Computed values

We ran r²SCAN shifted to the HSE06 gap on Zn2NCl (space group I-42d) and found that its absorption threshold for vertical transitions at α = 1 μm⁻¹ is 3.20 eV, its calculated absorption onset energy minus bandgap is 0.03 eV, its absorption threshold for vertical transitions at α = 10 μm⁻¹ is 4.33 eV, its α at 589 nm (direct transitions only) is 0.00 per μm and its η_max of an ideal 0.5 μm thick solar cell (direct transitions only) is 2.7 %. We ran r²SCAN shifted to the HSE06 gap on TlY3O6 (space group R-3) and found that its absorption threshold for vertical transitions at α = 1 μm⁻¹ is 4.12 eV, its calculated absorption onset energy minus bandgap is 0.44 eV, its absorption threshold for vertical transitions at α = 10 μm⁻¹ is 4.50 eV, its α at 589 nm (direct transitions only) is 0.00 per μm and its η_max of an ideal 0.5 μm thick solar cell (direct transitions only) is 0.0 %. When ReP2O7 (space group P21) is calculated with r²SCAN shifted to the HSE06 gap, the absorption threshold for vertical transitions at α = 1 μm⁻¹ is 3.54 eV, the calculated absorption onset energy minus bandgap is 0.15 eV, the absorption threshold for vertical transitions at α = 10 μm⁻¹ is 3.79 eV, the α at 589 nm (direct transitions only) is 0.00 per μm and the η_max of an ideal 0.5 μm thick solar cell (direct transitions only) is 1.1 %. When C3H4N4Na2O7 (space group C2/c) is calculated with r²SCAN+rVV10 shifted to the HSE06 gap, the absorption threshold for vertical transitions at α = 1 μm⁻¹ is 2.82 eV, the calculated absorption onset energy minus bandgap is 0.02 eV, the absorption threshold for vertical transitions at α = 10 μm⁻¹ is 2.82 eV, the α at 589 nm (direct transitions only) is 0.00 per μm and the η_max of an ideal 0.5 μm thick solar cell (direct transitions only) is 6.4 %.